First-principles data

| Compound | Space group | Case | Method | Remark | Result |
|---|---|---|---|---|---|
| C6H6CuN5 | Pmmn, orthorhombic | electron carriers | HSE06+SOC | - | highest power factor over relaxation time (300 K) 9.2 ×10¹⁰ W/(m K² s); highest power factor over relaxation time (600 K) 21 ×10¹⁰ W/(m K² s); highest power factor over relaxation time (900 K) 29 ×10¹⁰ W/(m K² s) |
| BaNi2Sn2 | C2/m | - | DFT (r2SCAN) | - | quadrupole coupling size (Ni) 8.88 MHz; highest NQR line (Ni) 4.77 MHz; field gradient Vzz (Sn) 17.2 ×10²¹ V/m²; field gradient's asymmetry (Sn) 0.42 |
| Ag2CdSnSe2S2 | C2 | - | r2SCAN+SOC | - | r2SCAN gap with the coupling 0.42 eV |
| ordered CuBS1.5Se0.5 | Pc, monoclinic | - | DFT-PBEsol | - | volume 14 Å³ per atom |
| Cu1 Na1 S3 Zr1 | Cmcm, orthorhombic | electron carriers | r2SCAN+SOC | The undoped crystal's own electrons and holes change the coefficient by 10 μV/K or more up to 10¹⁸ per cm³ at 600 K and up to 10¹⁹ at 900 K, and the second set's often at heavier doping and lower temperature too. Those values hang on the gap, and on giving electrons and holes the same relaxation time. r2SCAN usually makes a gap too narrow. HSE06 gives these bands a gap of 1.40 eV | highest power factor over relaxation time (300 K) 22 ×10¹⁰ W/(m K² s); highest power factor over relaxation time (600 K) 42 ×10¹⁰ W/(m K² s); highest power factor over relaxation time (900 K) 54 ×10¹⁰ W/(m K² s) |
| Ca1 La2 Ni2 Pt7 | R-3m, rhombohedral | - | DFT (r2SCAN) | - | mean Bader charge (Ca) 1.46 e; mean Bader charge (La) 1.58 e; mean Bader charge (Ni) 0.20 e; mean Bader charge (Pt) -0.72 e |
| Br5 Pb2 Rb1 | I4/mcm, tetragonal | - | r2SCAN+rVV10 | - | electron density of states mass 0.99 m_e; effective density of conduction states at 300 K 2.5e+19 per cm³; distance to the next conduction band 0.28 eV; hole mass 2.2 m_e; hole density of states mass 6.0 m_e; effective density of valence states at 300 K 3.7e+20 per cm³ |
| Cu1 F1 S1 Sr1 | P4/nmm, tetragonal | hydrogen at an interstitial site | r2SCAN with HSE06 band edges | - | transition level above valence band (+1/0) 1.33 eV; transition level below conduction band (+1/0) 1.54 eV; transition level above valence band (0/-1) 1.55 eV; transition level below conduction band (0/-1) 1.32 eV |
| O3-NaRhO2 | R-3m, rhombohedral | electron carriers | r2SCAN+SOC | - | Seebeck coefficient at 900 K (doping 1e+18 per cm³) -792 μV/K; Seebeck coefficient at 900 K (doping 1e+19 per cm³) -594 μV/K; Seebeck coefficient at 900 K (doping 1e+20 per cm³) -396 μV/K; Seebeck coefficient at 900 K (doping 1e+21 per cm³) -206 μV/K |
| Ag2 La1 O4 | C2/c, monoclinic | temp. 300 K | DFT (r2SCAN) | - | lattice thermal conductivity within one 100 nm grain (a) 6.4 W/(m K); lattice thermal conductivity within one 100 nm grain (b) 6.4 W/(m K); lattice thermal conductivity within one 100 nm grain (c) 6.3 W/(m K) |
| C2 Si3 | Cm, monoclinic | - | hybrid DFT (HSE06) | - | density of states within about 0.2 eV of the Fermi level 0.107 states/eV per atom |
| Al6 Au1 Ni1 Y2 | P4mm, tetragonal | - | DFT (r2SCAN) | - | volume 19 Å³ per atom |
| Te1 Zn1 | - | tin hopping between interstitial positions, +2 charge state | DFT (r2SCAN) | this method missed its lab check | migration barrier (in all three dimensions) 0.99 eV |
| Cr1 Rh1 Ti2(1 0 2) slab | P4/mmm, tetragonal | - | DFT (r2SCAN) | - | work function 4.4 eV |
| Ca2Pd7InP3 | I-4m2 | - | DFT (r2SCAN) | - | states at the Fermi level 0.41 per eV per atom |
| Ac1 Cr1 O6 Te1 | P312, trigonal | - | r2SCAN+U shifted to the HSE06 gap | - | refractive index at long wavelengths 1.91; electronic permittivity 3.64; refractive index at 589 nm 1.94; birefringence at long wavelengths 0.050; birefringence at 589 nm 0.057; Abbe number 41 |